First-principles data

Calculations on R-Nb2O5 with r²SCAN yield a conventional cell volume of 196.4 Å³, a number of atoms in the cell of 14 and a volume per atom of 14.03 Å³.